DFT results

LiSi2As3 (Imm2) (lattice parameters set to LiSi2P3 values) was studied in GGA-PBEsol (remark: without LO-TO splitting), where its highest-frequency Γ mode without LO–TO splitting equals 517 1/cm.
CoNiSi2 (P2_1) (shear strain of +3.6% between the [010] and [001] directions) was studied in r²SCAN, where its average distance from each atom to its closest neighbor equals 2.311 Å, its shortest Si–X distance (X in the first shell) equals 2.277 Å and its longest center-to-vertex distance in the Si coordination polyhedron equals 2.795 Å.
Within r²SCAN, amorphous Si57H17C15N11 (ρ = 2.375 g/cm³) (remark: a learned potential made the glass) is found to have a static dielectric constant of 11.633.
Within r2SCAN with HSE06 band edges, Fe3Cd deposited on a-ZrO2 (remark: a learned potential made the glass; doubtful) is found to have a Schottky barrier Φ_p of 3.987 eV.
Within r²SCAN, B20 cobalt monosilicide (temp. 300 K) is found to have a 100 × F_cubic/F_harmonic at classical thermal displacements of 14, a % of heat-carrying phonon scattering from 4ph processes of 4 and a coherence contribution to lattice thermal conductivity in percent of 1.
MgAs2P2 (P2_1/c) was studied in BEEF-vdW, where its aggregate shear-wave velocity V_S equals 2.966 km/s and its elastic-constant Debye temperature T_D equals 348.0 K.
Within r²SCAN, Co4AlSi3 (Im-3m) is found to have an atomic volume of 10.6 Å3/atom.
Ca2Au3Zn4Al (P-4m2) was studied in r²SCAN, where its color coordinate L* equals 89, its CIELAB a* equals -1, its b* value equals 6 and its chroma C* equals 6.
Within GGA-PBEsol, the neutral As vacancy (site 4 of 4) in InGa5P2As4 (Cm) (supercell size: 36 atoms, reference: pure elements) (remark: doubtful) is found to have a formation energy E_f of 3.00 eV.
Sr3CaO4 (Cmmm) was studied in PET-MAD-S 1.6 (machine-learned potential), where its softest optical mode frequency at q = 0 (negative if unstable) equals 106.8 1/cm, its mean κ_lat (T = 300 K) equals 6.558 W/(m·K) and its directionally averaged lattice thermal conductivity at 300 K without isotope scattering equals 6.575 W/(m·K).
TiOsIrAl (F-43m) was studied in WC, where its atomic volume equals 13.9 Å3/atom.
Within r2SCAN+U shifted to the HSE06 gap, Co2FeGeO6 (R3) is found to have a direct absorption edge (α = 1 μm⁻¹) of 3.07 eV, a calculated absorption threshold measured from the band-gap energy of 0.10 eV, a direct absorption edge (α = 10 μm⁻¹) of 3.29 eV, an optical absorption coefficient for vertical transitions at a wavelength of 589 nm of 0.00 per μm and an ideal solar cell efficiency for a 0.5 μm thick absorber with direct absorption only of 3.6 %.
NdIr2Ge2 (P4/nmm) was studied in r²SCAN, where its number of 4p electrons per germanium atom in filled states equals 2.8 and its E_F-referenced center of mass of the occupied Ge 4p partial DOS equals -4.01 eV.
KDy(SO4)2·H2O (P2_1/c) was studied in r²SCAN, where its elastic tensor component C44 equals 32.4 GPa, its elastic tensor component C55 equals 29.6 GPa, its elastic tensor component C66 equals 18.1 GPa, its elastic tensor component C15 equals 2.0 GPa, its elastic tensor component C25 equals 4.7 GPa and its elastic tensor component C35 equals 11.6 GPa.
Fm-3m TiN(100) on P4/nmm BaZrN2(001), fit 2 was studied in r2SCAN+rVV10, where its closest atomic contact across the interface equals 2.95 Å and its dipole-induced potential shift at the interface equals 0.935 eV.
AlSnPO6 (P312) was studied in r²SCAN, where its electronic dielectric permittivity ε_el (r2SCAN meta-GGA) equals 3.70.